{"formula": "trigonal Al1 Ba1 Ga2 Zn2", "sg": "#164", "xc": "r2SCAN", "unit cell volume (Z = 1) [Å³]": 128.7}
{"formula": "monoclinic Pb6 S3 Se1 Te2", "sg": "#5", "xc": "HSE06", "unit cell volume [Å³]": 712.9, "number of formula units Z": 2, "volume per atom [Å³]": 29.70}
{"formula": "In5AlP4As2", "sg": "P3m1", "xc": "HSE06", "unit cell volume (Z = 1) [Å³]": 308.0, "volume per atom [Å³]": 25.66}
{"formula": "MnPt2Co3", "sg": "C2/m", "xc": "PBEsol", "unit cell volume [Å³]": 148.5, "number of atoms in the cell": 12}